Simulation summary

According to r2SCAN, hexagonal TiNbSnB (P-6m2) has a states at the Fermi level of 0.35 per eV per atom.